Formula; Symmetry; System; Theory; Remark; Result
LiTm7Ta8C16; P-1; -; r2SCAN meta-GGA; -; "shear modulus G 153 GPa; elastic modulus (E) 371 GPa"
monoclinic C13H6Cl2N3O2; P21/c, monoclinic; (001)-plane biaxial strain: -3%; N12-SX; -; calculated electronic band gap 1.20 eV
Si(111) with a Ru2Si overlayer, with interfacial Zr; -; -; r2SCAN with HSE06 band edges; this method failed its lab check; "n-type Schottky barrier 0.54 eV; p-type Schottky barrier 0.58 eV"
tetragonal F4 Gd3 S2; I4/mmm, tetragonal; -; HSEsol; -; calculated electronic band gap 0.00 eV
monoclinic Al1 Ca2 O6 Ta1; P21/c, monoclinic; -; r2SCAN meta-GGA; -; "elastic constant C11 335 GPa; elastic constant C12 119 GPa; elastic constant C13 123 GPa; elastic constant C22 332 GPa; elastic constant C23 122 GPa; elastic constant C33 333 GPa"
orthorhombic magnesium silicon diphosphide; Pna21, orthorhombic; Mn atom occupying a Mg lattice site; r2SCAN with HSE06 band edges; further charges may be stable; "number of unpaired spins in charge state 0 5; number of unpaired spins in charge state -1 4"
orthorhombic B1 Ca2 Ir2; Immm, orthorhombic; neutral Ca vacancy, under calcium-rich conditions; r2SCAN meta-GGA; -; E_form 1.70 eV
α-GeTe; R3m; N on Te's site; r2SCAN+rVV10 with HSE06 band edges; -; "acceptor ionization energy (0/1-) 0.00 eV; (0/1-) level's depth below the conduction band minimum 0.72 eV"
tetragonal F4 La2 O2 Sr1; I4/mmm, tetragonal; -; DFT (PBEsol); without LO-TO splitting; highest phonon wavenumber at q = 0 (without LO–TO splitting) 551 1/cm
orthorhombic Ag2 Ba1 Cl6; Immm, orthorhombic; -; r2SCAN+rVV10; -; enthalpy of formation -1.37 eV per atom
tetragonal Pb8 Te1; I4/mmm, tetragonal; -; r2SCAN meta-GGA; elastically unstable; "elastic constant C11 40.5 GPa; elastic constant C12 44.1 GPa; elastic constant C13 39.5 GPa; elastic constant C33 51.6 GPa; elastic constant C44 4.4 GPa; elastic constant C66 -2.7 GPa"
Ba3S4I2; C2/c; S vacancy, site 8f at 0.2 0.29 0.4, in equilibrium with the phases into which the crystal would decompose; r2SCAN+rVV10 with HSE06 band edges; further charges may be stable; defect formation energy of the 0 charge state for EF at the valence band edge 0.92 eV
rhombohedral Ba2 Ga1 Pt6 Si1; R-3m, rhombohedral; -; r2SCAN meta-GGA; -; bulk modulus 117 GPa
Al5C3N(0001) with an ε-GaSe(0001) overlayer; -; -; r2SCAN+rVV10; -; "separation work 0.308 J/m²; shortest nearest-neighbour distance across the interface 3.29 angstrom; interfacial dipole 0.00489 eV"
trigonal Hf1 S2 Se2 Sn1; P-3m1, trigonal; Sb atom occupying a Sn lattice site, site fraction 1/4; HSE06+D3(BJ); -; calculated highest occupied to lowest unoccupied eigenvalue gap 0.000 eV
monoclinic Cs2 F4 K1 Rb1; P2/m, monoclinic; -; r2SCAN meta-GGA; -; electron effective mass 0.46 mₑ
orthorhombic Co1 Cr2 Mn1; Pmmm, orthorhombic; -; r2SCAN meta-GGA; -; "reflectance (λ = 450 nm) 56 %; reflectance (λ = 550 nm) 53 %; reflectance (λ = 633 nm) 53 %; reflectance (λ = 650 nm) 53 %"
hexagonal Cu1 Ge1 Tb1; P63mc, hexagonal; -; r2SCAN meta-GGA; -; "size of the Ge NMR quadrupolar coupling CQ 5.18 MHz; frequency of the uppermost Ge NQR line 0.863 MHz"
monoclinic C22H16O2; Pc, monoclinic; -; r2SCAN+rVV10; -; "hole mass parallel to the c-axis 1.3 mₑ; hole eff. mass (b direction) 1.7 mₑ"
SrTiO3(110) with a RuO2(100) overlayer; -; -; r2SCAN+rVV10; -; "shortest nearest-neighbour distance across the interface 1.92 angstrom; interfacial dipole 0.735 eV"
rhombohedral Ba2 Li2 O6 Te1; R-3m, rhombohedral; -; r2SCAN meta-GGA; -; average volume per atom 13.6 Å3/atom
triclinic C18H15N3O; P-1, triclinic; -; r2SCAN+rVV10; -; "energy above the ground-state hull 195 meV per atom; crystal binding energy relative to isolated atoms 5.21 eV per atom; mass density 1.49 g cm⁻³"
Rb2Al2O(OH)6; Aea2; -; r2SCAN meta-GGA; -; "dNN(O–H) 0.97 angstrom; dNN(Al–O) 1.72 angstrom; dNN(Rb–O) 2.88 angstrom"
cubic Au3 F12 Li4; Im-3, cubic; -; r2SCAN meta-GGA; -; "magnitude of ms(Au) with SOC 0.18 μB; total spin moment M_spin with spin–orbit coupling (SOC) 0.98 μB per formula unit"